MACE-MPA-0 (machine-learned potential) run on BaPdSe3 [P63/mmc] finished: unit cell volume = 260.0 Å³, number of atoms in the cell = 10, volume per atom = 26.00 Å³
r2SCAN meta-GGA run on MnSn2V8WO28 [P-1, No. 2] finished: unit cell volume (80 atoms) = 1290 Å³, volume per atom = 16.12 Å³
r2SCAN+rVV10 run on Li3LaAs2 [P-3m1] finished: unit cell volume = 114.4 Å³, number of formula units Z = 1, volume per atom = 19.07 Å³
DFT-LDA run on MgAl2H8 [P-3m1, No. 164] finished: unit cell volume (Z = 1) = 126.2 Å³, volume per atom = 11.47 Å³
LAK run on CoNiSi4 [P4/mmm, No. 123] finished: unit cell volume = 77.16 Å³, number of formula units Z = 1
r2SCAN meta-GGA run on Y6Co13Cu5 [Amm2] finished: unit cell volume (Z = 2) = 712.8 Å³
GGA-PBEsol run on In5P2AsSb2 [Cm, No. 8] finished: unit cell volume = 587.2 Å³, number of formula units Z = 2
r2SCAN+D4 run on Hf2N3H2 [P6_3/mmc, No. 194] finished: unit cell volume (Z = 2) = 144.8 Å³
GGA-PBE run on ScNiAl2 [Cmcm] finished: unit cell volume (16 atoms) = 256.6 Å³
r2SCAN+SOC run on AuInS2 [P-4m2] finished: unit cell volume = 96.06 Å³, number of formula units Z = 1, volume per atom = 24.01 Å³
r2SCAN meta-GGA run on Ti3W2C4N [P6_3mc, No. 186] finished: unit cell volume (Z = 2) = 200.6 Å³
r2SCAN+rVV10 run on Ba2Zr3S8 [C2/m, No. 12] finished: unit cell volume = 711.4 Å³, number of formula units Z = 2, volume per atom = 27.36 Å³